According to HSE06, TlCaCo₂Cl₈ (space group P1̄) has a calculated lowest direct bandgap of 0.32 eV and a calculated electronic band gap E_g with SOC included of 0.31 eV.
At the LDA level, neutral interstitial Sr in Sr₃PtPd₈ (space group C2/m) (36-atom cell) shows a density of states within about 0.4 eV of the Fermi energy of 0.595 states/eV per atom.
At the r²SCAN level, MnRh₄Ga₃ (space group Pmmm) shows a manganese site moment of 3.97 Bohr magnetons.
At the r2SCAN+rVV10 level, NaGaSn2Cl6 (space group R3) shows an energy separation between the two highest valence bands of 0.15 eV.
According to r2SCAN+rVV10, Ba₃CuAg (space group C2/m) has an interlayer d-spacing of the bulk of 7.53 Å and a shortest interlayer contact of 4.17 Å.
At the r²SCAN level, orthorhombic SrPbO₃ shows a mean atoms-in-molecules (AIM) charge on Sr of 1.63 e, a mean atoms-in-molecules (AIM) charge on Pb of 2.11 e and a mean atoms-in-molecules (AIM) charge on O of -1.25 e.
At the SCAN level, AgAlGeO₄ (space group C2) (remark: doubtful: it includes the strain energy of another functional's geometry) shows an enthalpy of formation of -1.96 eV per atom.
At the r2SCAN+U level, Ba₂YWO₆ (space group P4₂/m) shows an abs(m_spin) on W (SOC) of 0.42 Bohr magnetons and a total spin magnetic moment with spin-orbit coupling of 0.97 μB per formula unit.
At the HSE06 + SOC level, electrons in Ca6GaN5 (space group P63/mcm) shows a 900 K Seebeck coefficient when doped to 1e+18 carriers per cubic centimeter of -517 μV/K, a 900 K Seebeck coefficient when doped to 1e+19 carriers per cubic centimeter of -321 μV/K and a 900 K Seebeck coefficient when doped to 1e+20 carriers per cubic centimeter of -145 μV/K.
According to HSEsol, Cs₁₅LiPd₈I₁₆Cl₃₂ (space group C2) has a cell volume per atom of 32.7 A^3/atom.
According to r2SCAN+U, SrCoF₄ (space group I4/mcm) has a density of 4.33 g cm⁻³.
At the r²SCAN level, V₄AgS₈ (space group I4̄m2) shows a cell volume per atom of 17.7 A^3/atom.
At the r2SCAN+U+rVV10 level, RbLiCrCl6 (space group C2) shows a d_NN(Cr–Cl) of 2.27 Å, a d_NN(Li–Cl) of 2.47 Å and a d_NN(Rb–Cl) of 3.22 Å.
According to PBEsol, ZrSi2C3 (space group Pmm2) (remark: without LO-TO splitting) has a highest-frequency Γ mode without LO–TO splitting of 802 1/cm.
At the r2SCAN+rVV10 with dielectric-dependent hybrid r2SCAN band edges level, an I4̄2d zinc tin antimonide (100)/F4̄3m cadmium selenide (100) junction, fit 3 (remark: not checked against measurements) shows a ΔE_v (ZnSnSb₂ relative to CdSe) of 1.95 eV and a ΔE_c (ZnSnSb₂ relative to CdSe) of 0.51 eV.
At the HSE06 + SOC level, BaTiN₂ (space group P4/nmm) shows a carrier concentration n = p in the undoped material at 900 K of 3.9e+15 cm^-3.
According to r²SCAN, a (011̄5)-oriented surface of W₃C₂O₂ (space group R3̄m) has a work function φ of 5.45 eV.
According to r2SCAN + SOC, hole transport in Mg₂Zn₃SeS₄ (space group I4̄m2) has a 300 K Seebeck coefficient when doped to 1e+18 carriers per cubic centimeter of 628 μV/K, a 300 K Seebeck coefficient when doped to 1e+19 carriers per cubic centimeter of 431 μV/K, a 300 K Seebeck coefficient when doped to 1e+20 carriers per cubic centimeter of 244 μV/K and a 300 K Seebeck coefficient when doped to 1e+21 carriers per cubic centimeter of 112 μV/K.
According to PBEsol, MgSnS₃ (space group Pnma) (remark: without LO-TO splitting) has a highest-frequency Γ mode without LO–TO splitting of 359 1/cm.
According to HSE06, BaHI₃O₉ (space group P2₁/c) has a calculated E_gap of 4.74 eV.
At the r2SCAN shifted to the HSE06 gap level, Rb₂SrSnO₄ (space group I4̄) shows a photon energy hν at the 1 per micron onset of direct absorption of 4.44 eV, a calculated blueshift of the absorption onset from the bandgap of 0.34 eV, a photon energy hν at the 10 per micron onset of direct absorption of 4.91 eV, an α at 589 nm (direct transitions only) of 0.00 per μm and an ideal PCE at 0.5 μm absorber thickness (direct transitions only) of 0.0 %.
According to MACE-MPA-0 (machine-learned potential), CsPbSb (space group P6₃mc) has an enthalpy of formation of -0.32 eV per atom.
At the r²SCAN level, Mg on Hf's site next to Y on Zr's site in HfZrO4 (space group Pc) (an ordered alloy) shows a metastable trap level E_t − E_v (-/2-) of 0.42 eV and a metastable trap level E_t − E_v (2-/3-) of 0.63 eV.
At the MS1 level, Se substituting for Cl in Cs2PuCl6 (space group P-3m1) (1 in 18) (remark: doubtful: it includes the strain energy of another functional's geometry) shows a substitutional energy of 2.29 eV.